| Compound | Space group | Method | Result |
|---|---|---|---|
| Pd3NaGe2 | Imma, no. 74 | r2SCAN | dNN(Pd–Ge) 2.47 Å; dNN(Na–Pd) 3.15 Å |
| Al2Pd3Ti | P4/mmm, no. 123 | r2SCAN | dNN(Pd–Al) 2.59 Å; dNN(Ti–Pd) 2.82 Å |
| RbCe(SO4)2·H2O | P21/c, no. 14 | r2SCAN+U | dNN(H–O) 0.97 Å; dNN(S–O) 1.47 Å; dNN(Ce–O) 2.43 Å; dNN(Rb–O) 2.87 Å |
| Ga7Ni2La3 | R-3m, no. 166 | r2SCAN | dNN(Ni–Ga) 2.44 Å; distance between nearest gallium atoms 2.68 Å; dNN(La–Ni) 3.19 Å; dNN(La–Ga) 3.23 Å |
| AlGaCa2O5 | Cmc21, no. 36 | r2SCAN | dNN(Al–O) 1.76 Å; dNN(Ga–O) 1.96 Å; dNN(Ca–O) 2.26 Å |
| AuLaBaTe3 | Pnma, no. 62 | r2SCAN+rVV10 | dNN(Au–Te) 2.69 Å; dNN(La–Te) 3.25 Å; dNN(Ba–Te) 3.50 Å |
| Mo3BaAs3 | P63/m, no. 176 | r2SCAN | dNN(Mo–As) 2.63 Å; dNN(Ba–As) 3.41 Å |
| CsGdPo2 | R-3m | r2SCAN+rVV10 | dNN(Gd–Po) 3.21 Å; dNN(Cs–Po) 3.84 Å |
| Mn3FeRh12 | P4/mmm | r2SCAN | dNN(Fe–Rh) 2.66 Å; distance between nearest rhodium atoms 2.66 Å; dNN(Mn–Rh) 2.68 Å |
| Y12Ni5Sn | Immm | r2SCAN | distance between nearest nickel atoms 2.45 Å; dNN(Y–Ni) 2.66 Å; dNN(Y–Sn) 3.36 Å |
| HfNiAs2 | P4/nmm | r2SCAN | dNN(Ni–As) 2.37 Å; distance between nearest arsenic atoms 2.68 Å; dNN(Hf–As) 2.83 Å |
| Dy2Re3Si5 | P4/mnc | r2SCAN | dNN(Re–Si) 2.46 Å; dNN(Dy–Si) 2.84 Å |
| Al2NiHf3C | Fd-3m, no. 227 | r2SCAN | dNN(Hf–C) 2.27 Å; dNN(Ni–Al) 2.56 Å |
| C20H12CuN2O4 | C2/c | r2SCAN+rVV10 | dNN(H–C) 1.08 Å; dNN(C–O) 1.24 Å; dNN(N–C) 1.33 Å; distance between nearest carbon atoms 1.36 Å; dNN(Cu–O) 1.93 Å |
| PtCoSc2 | P4/mmm, no. 123 | r2SCAN | dNN(Sc–Co) 2.75 Å; dNN(Sc–Pt) 2.82 Å |
| La5SrSe8 | I-4, no. 82 | r2SCAN+rVV10 | dNN(La–Se) 3.04 Å; dNN(Sr–Se) 3.08 Å |
| PtK4As2 | R-3m, no. 166 | r2SCAN+rVV10 | dNN(Pt–As) 2.34 Å; dNN(K–As) 3.36 Å; dNN(K–Pt) 3.38 Å |
| Pd6Mn3Mg | P-1, no. 2 | r2SCAN | dNN(Mn–Pd) 2.63 Å; dNN(Mg–Pd) 2.68 Å; distance between nearest palladium atoms 2.72 Å |
| Nb2Te3O11 | P21212 | r2SCAN | dNN(Nb–O) 1.80 Å; dNN(Te–O) 1.87 Å |
| CdCuCsF6 | Imma, no. 74 | r2SCAN | dNN(Cu–F) 1.87 Å; dNN(Cd–F) 2.17 Å; dNN(Cs–F) 3.05 Å |
| UPmRb2Te4 | P2/m, no. 10 | r2SCAN+rVV10 | dNN(Pm–Te) 3.17 Å; dNN(U–Te) 3.19 Å; dNN(Rb–Te) 3.62 Å |
| ordered TiGe1.5Si0.5 | C2221, no. 20 | r2SCAN | dNN(Ge–Si) 2.56 Å; dNN(Ti–Ge) 2.60 Å; dNN(Ti–Si) 2.60 Å |
| Yb2CaSbBr3 | P4/mmm, no. 123 | r2SCAN+rVV10 | dNN(Ca–Br) 3.01 Å; dNN(Yb–Br) 3.01 Å; dNN(Yb–Sb) 3.01 Å |
| MnP4O11 | P-1, no. 2 | r2SCAN+U | dNN(P–O) 1.46 Å; dNN(Mn–O) 2.12 Å |
| Mn2KFr2F7 | I4/mmm, no. 139 | r2SCAN+U | dNN(Mn–F) 2.07 Å; dNN(K–F) 2.95 Å; dNN(Fr–F) 3.05 Å |
| monoclinic BiBaO3 | C2/m, no. 12 | r2SCAN | dNN(Bi–O) 2.13 Å; dNN(Ba–O) 2.70 Å |
| Rb2Cs2P2O7 | C2/m, no. 12 | r2SCAN | dNN(P–O) 1.51 Å; dNN(Cs–O) 2.95 Å; dNN(Rb–O) 3.03 Å |
| GaNi2Ca | R-3m, no. 166 | r2SCAN | dNN(Ni–Ga) 2.39 Å; dNN(Ca–Ni) 2.76 Å |
| Ni6OF11 | Cm | r2SCAN+U | dNN(Ni–O) 1.92 Å; dNN(Ni–F) 1.98 Å |
| Ba(OH)Br·4H2O | P-1, no. 2 | r2SCAN+rVV10 | dNN(O–H) 0.97 Å; dNN(H–Br) 2.36 Å; dNN(Ba–O) 2.74 Å |
| ZnAg4Sr | P-6m2, no. 187 | r2SCAN | dNN(Ag–Zn) 2.74 Å; distance between nearest silver atoms 2.78 Å; dNN(Sr–Ag) 3.33 Å |
| W3VNb4 | Pmmm, no. 47 | r2SCAN | dNN(Nb–W) 2.76 Å; dNN(Nb–V) 2.79 Å |